Calculated properties

Tl4Sn5S12 [P-1]
functional: r2SCAN+rVV10
cell volume: 1070 Å³
number of formula units Z: 2

Fe4Ni [I4/m]
functional: EAM (force field)
cell volume (10 atoms): 114.4 Å³

orthorhombic ordered In0.6Al0.4P0.6Sb0.4 [#44]
functional: MACE-MPA-0 (machine-learned potential)
unit-cell volume: 549.3 Å³
number of atoms in the cell: 20

monoclinic Ni8Nb3 [#12]
functional: GGA-PBE
conventional cell volume (22 atoms): 277.9 Å³